InAlN2 [Pmc21] | DFT (r2SCAN) | root-mean-square displacement of indium atoms along a at 298 K 0.063 Å | rms displacement u_rms of In along [010] at T = 298 K 0.063 Å | 298 K rms displacement ⟨u_c²⟩^(1/2) of indium atoms 0.067 Å | root-mean-square displacement of aluminum atoms along a at 298 K 0.062 Å | rms displacement u_rms of Al along [010] at T = 298 K 0.060 Å | 298 K rms displacement ⟨u_c²⟩^(1/2) of aluminum atoms 0.061 Å
LaCu2BiO2Se2 [P4mm], +1% biaxial strain in the (100) plane | hybrid DFT (HSE06) | lowest ω_opt(Γ) (< 0 if imaginary) 30.13 cm^-1